First-principles data

Compound  Symmetry  Theory  Remark  Result
Ni2MnV3(PO4)6  P1  HSE06  -  maximum absolute site-projected moment within Mn spheres 3.29 μ_B; maximum absolute site-projected moment within Ni spheres 1.77 μ_B; maximum absolute site-projected moment within V spheres 1.50 μ_B
monoclinic FePO$_4$F  C2/c, no. 15  HSE06  -  maximum absolute site-projected moment within Fe spheres 3.94 μ_B; maximum absolute site-projected moment within O spheres 0.23 μ_B
rhombohedral MnCdTl$_2$Br$_6$  R$\bar{3}$, no. 148  HSE06  -  maximum absolute site-projected moment within Mn spheres 4.53 μ_B
triclinic NiYF$_6$  P$\bar{1}$, no. 2  HSE06  -  maximum absolute site-projected moment within Ni spheres 0.84 μ_B
triclinic TiPb$_2$KBr$_8$  P$\bar{1}$, no. 2  HSE06  -  maximum absolute site-projected moment within Ti spheres 0.86 μ_B
triclinic MnO$_5$S  P$\bar{1}$, no. 2  HSE06  -  maximum absolute site-projected moment within Mn spheres 3.01 μ_B; maximum absolute site-projected moment within O spheres 0.27 μ_B
LiMoF6  C2/m  HSE06  -  maximum absolute site-projected moment within Mo spheres 0.53 μ_B
Cs4PaU3O12  Im-3m  HSE06  -  maximum absolute site-projected moment within U spheres 0.92 μ_B
A-site-ordered perovskite Fe$_4$Cu$_3$SmO$_{12}$  -  HSE06  4f moments left out  maximum absolute site-projected moment within Fe spheres 3.98 μ_B
trigonal MnYCsI$_6$  P312, no. 149  HSE06  -  maximum absolute site-projected moment within Mn spheres 4.63 μ_B
monoclinic Ti$_5$La$_4$Si$_4$O$_{22}$  C2/m, no. 12  HSE06  -  maximum absolute site-projected moment within Ti spheres 0.70 μ_B
Ag3O2(CO3)2  P21/c  HSE06  -  maximum absolute site-projected moment within Ag spheres 0.24 μ_B; maximum absolute site-projected moment within O spheres 0.11 μ_B
monoclinic C$_5$H$_6$MnN$_2$O$_6$  P2$_1$/c, no. 14  HSE06  -  maximum absolute site-projected moment within Mn spheres 4.25 μ_B
monoclinic Cr$_2$P$_5$O$_{15}$  P2/c, no. 13  HSE06  -  maximum absolute site-projected moment within Cr spheres 2.81 μ_B
trigonal RhZnF$_6$  P$\bar{3}$1c, no. 163  HSE06  -  maximum absolute site-projected moment within Rh spheres 0.62 μ_B
triclinic Lu$_2$CuS$_2$O$_{14}$Te$_2$  P$\bar{1}$, no. 2  HSE06  -  maximum absolute site-projected moment within Cu spheres 0.76 μ_B
monoclinic Ti$_2$FeO$_5$  C2/c, no. 15  HSE06  -  maximum absolute site-projected moment within Fe spheres 3.48 μ_B
monoclinic HfFeLi$_4$O$_6$  C2, no. 5  HSE06  -  maximum absolute site-projected moment within Fe spheres 3.32 μ_B
triclinic MnCu$_2$O$_5$  P$\bar{1}$, no. 2  HSE06  -  maximum absolute site-projected moment within Mn spheres 1.51 μ_B; maximum absolute site-projected moment within Cu spheres 1.01 μ_B; maximum absolute site-projected moment within O spheres 0.26 μ_B
triclinic Fe$_4$O$_5$F$_3$  P$\bar{1}$, no. 2  HSE06  -  maximum absolute site-projected moment within Fe spheres 4.07 μ_B; maximum absolute site-projected moment within O spheres 0.19 μ_B
triclinic V$_4$MgO$_8$F$_4$  P1, no. 1  HSE06  -  maximum absolute site-projected moment within V spheres 0.75 μ_B
Na2MnP5O15  P21/m  HSE06  -  maximum absolute site-projected moment within Mn spheres 3.36 μ_B
VMoO2  Pc  HSE06  -  maximum absolute site-projected moment within Mo spheres 1.74 μ_B; maximum absolute site-projected moment within V spheres 1.53 μ_B
orthorhombic Y3MnO7  #20  HSE06  -  maximum absolute site-projected moment within Mn spheres 2.62 μ_B; maximum absolute site-projected moment within O spheres 0.44 μ_B
monoclinic AcNa$_2$K$_2$O$_4$  C2/m, no. 12  HSE06  -  maximum absolute site-projected moment within O spheres 0.44 μ_B
triclinic HfRbH$_2$Cl$_8$  P$\bar{1}$, no. 2  HSE06  -  maximum absolute site-projected moment within Cl spheres 0.38 μ_B
rhombohedral SnMnO$_3$  R$\bar{3}$c, no. 167  HSE06  -  maximum absolute site-projected moment within Mn spheres 4.11 μ_B
monoclinic InK$_3$F$_7$  Cm, no. 8  HSE06  -  maximum absolute site-projected moment within F spheres 0.48 μ_B
Ba4MgU3O12  C2/m  HSE06  -  maximum absolute site-projected moment within U spheres 1.59 μ_B
RbAg2MnBr6  P1  HSE06  -  maximum absolute site-projected moment within Mn spheres 4.48 μ_B; maximum absolute site-projected moment within Ag spheres 0.17 μ_B; maximum absolute site-projected moment within Br spheres 0.12 μ_B
GeV(BO3)2  R-3  HSE06  -  maximum absolute site-projected moment within V spheres 2.32 μ_B
triclinic C$_{18}$H$_{20}$CuN$_4$O$_6$  P$\bar{1}$, no. 2  HSE06  -  maximum absolute site-projected moment within Cu spheres 0.72 μ_B